Computed values

Calculations on a chemically disordered alloy of (Bi0.9445In0.0555)2Se3 (R-3m, rhombohedral) with r2SCAN+rVV10 yield a mean nearest neighbour distances (Bi–Se) of 2.96 Å and a mean nearest neighbour distances (In–Se) of 2.81 Å.
Calculations on a chemically disordered alloy of LaY0.875In0.125O3 (Pnma, orthorhombic) with DFT (r2SCAN) yield a mean nearest neighbour distances (Y–O) of 2.26 Å and a mean nearest neighbour distances (In–O) of 2.20 Å.
Calculations on a chemically disordered alloy of YV0.5Co0.5O3 (Pnma, orthorhombic) with r2SCAN+U yield a mean nearest neighbour distances (V–O) of 1.97 Å and a mean nearest neighbour distances (Co–O) of 2.01 Å.
Calculations on a random alloy of Cu2CdSi0.75Ge0.25S4 (Pmn21) with DFT (r2SCAN) yield a mean nearest neighbour distances (Si–S) of 2.15 Å and a mean nearest neighbour distances (Ge–S) of 2.24 Å.
Calculations on a chemically disordered alloy of Ru0.5Fe0.5Al6 (Cmcm, orthorhombic) with DFT (r2SCAN) yield a mean nearest neighbour distances (Ru–Al) of 2.58 Å and a mean nearest neighbour distances (Fe–Al) of 2.52 Å.
Calculations on a chemically disordered alloy of (Al0.75Rh0.25)2O3 (R-3c, rhombohedral) with DFT (r2SCAN) yield a mean nearest neighbour distances (Al–O) of 1.93 Å and a mean nearest neighbour distances (Rh–O) of 2.03 Å.
Calculations on a chemically disordered alloy of Sc2Te1.875S1.125 (Fddd, orthorhombic) with r2SCAN+rVV10 yield a mean nearest neighbour distances (Sc–Te) of 2.90 Å and a mean nearest neighbour distances (Sc–S) of 2.63 Å.
With DFT (r2SCAN), we obtain for a random alloy of Nb3Sn0.25Rh0.75 (Pm-3n) a mean nearest neighbour distances (Nb–Sn) of 2.94 Å and a mean nearest neighbour distances (Nb–Rh) of 2.89 Å.
With r2SCAN+U, we obtain for a random alloy of Ta2V0.5Fe0.5O6 (P42/mnm) a mean nearest neighbour distances (V–O) of 2.13 Å and a mean nearest neighbour distances (Fe–O) of 2.14 Å.